Simulation summary

* orthorhombic K₂PdTe₂ in Immm: HSE06 unit cell volume 330.0 Å³, number of atoms in the cell 10, volume per atom 33.00 Å³
* tetragonal RbAgHgSe₂ in I4̄m2: PBEsol unit cell volume 265.1 Å³, number of formula units Z 2, volume per atom 26.51 Å³
* Ta2Se3S3 in Pm: vdW-DF3-opt2 unit cell volume (8 atoms) 156.6 Å³
* hexagonal magnesium polonide in P6₃mc: HSEsol unit cell volume (Z = 2) 144.4 Å³
* rhombohedral SnPbSTe in R3m: rev-vdW-DF2 unit cell volume (hexagonal axes, 12 atoms) 350.9 Å³
* tetragonal YbCuAs₂ in P4/nmm: PET-OMat-S (machine-learned potential) unit cell volume 146.0 Å³, number of atoms in the cell 8
* orthorhombic Ba₂FeO₃ in Immm: HISS (remark: doubtful: it relaxed to a cell whose proportions differ from the given one's by over 8%) unit cell volume 208.2 Å³, number of atoms in the cell 12
* TiCl2 in Fmm2: HSE06+D3 unit cell volume (12 atoms) 229.9 Å³
* tetragonal Ag₉Cu in P4/mmm: HSE06 unit cell volume (10 atoms) 171.9 Å³, volume per atom 17.19 Å³
* hexagonal FeB₃O₆ in P6₃/mmc: r2SCAN+U unit cell volume (20 atoms) 253.0 Å³, volume per atom 12.65 Å³
* rhombohedral scandium aluminate in R3̄: r2SCAN unit cell volume (hexagonal axes) 300.9 Å³, number of formula units Z 6
* orthorhombic TiMo₂ in Cmme: LDA unit cell volume (Z = 4) 183.1 Å³
* tetragonal Fe₃Pd₄Ni in I4/mmm: r2SCAN unit cell volume (16 atoms) 216.0 Å³
* orthorhombic TaNb₂Cu₆In₃ in Cmmm: BEEF-vdW unit cell volume 391.9 Å³, number of formula units Z 2, volume per atom 16.33 Å³
* BaNi2Ir in R3m: r2SCAN unit cell volume (hexagonal axes, 12 atoms) 252.7 Å³, volume per atom 21.06 Å³
* cubic TiNbMo₄ in F4̄3m: HSE06 unit cell volume (24 atoms) 400.7 Å³
* monoclinic Ba₃Zn₂Pb₂Si₂ in Cm: PBEsol unit cell volume (Z = 2) 527.9 Å³, volume per atom 29.33 Å³
* tetragonal Na₄OBrI in I4mm: LDA unit cell volume (14 atoms) 302.3 Å³, volume per atom 21.60 Å³
* monoclinic ruthenium monosilicide in P2₁/c: r2SCAN unit cell volume 103.4 Å³, number of atoms in the cell 8, volume per atom 12.93 Å³
* rhombohedral RaAmO₃ in R3̄c: r2SCAN unit cell volume (hexagonal axes, Z = 6) 518.4 Å³
* monoclinic GaAl₅P₅As in Cm: GFN1-xTB (tight binding) unit cell volume 518.5 Å³, number of formula units Z 2
* orthorhombic Zn₃STe₂ in I2₁2₁2₁: PET-OMat-S (machine-learned potential) unit cell volume (24 atoms) 568.5 Å³
* LaRh in Cmcm: r2SCAN unit cell volume 189.0 Å³, number of atoms in the cell 8
* ScBiSb2Te6 in Pm: PBE+D3(BJ) unit cell volume 314.4 Å³, number of formula units Z 1, volume per atom 31.44 Å³
* tetragonal FeCoPd₂P₂ in P4̄m2: PET-OMat-S (machine-learned potential) unit cell volume 76.53 Å³, number of atoms in the cell 6
* trigonal Zn₆S₅Se in P3m1: PET-OMat-S (machine-learned potential) unit cell volume 249.0 Å³, number of formula units Z 1
* Mg3ZnO4 in R-3m: PBE unit cell volume (hexagonal axes) 233.7 Å³, number of atoms in the cell 24
* ScBr3 in C2/c: r2SCAN+rVV10 unit cell volume 472.8 Å³, number of formula units Z 4
* purple gold (AuAl₂): PBE unit cell volume (12 atoms) 223.3 Å³, volume per atom 18.61 Å³
* orthorhombic lanthanum disulfide in Pma2: PBEsol unit cell volume 264.4 Å³, number of formula units Z 4
* orthorhombic Sc₂ZrO₅ in Pnma: HSE06 unit cell volume (32 atoms) 389.4 Å³
* trigonal Ni₂MnRe₂TeO₁₄ in P3̄1c: r2SCAN+U+rVV10 unit cell volume 500.8 Å³, number of formula units Z 2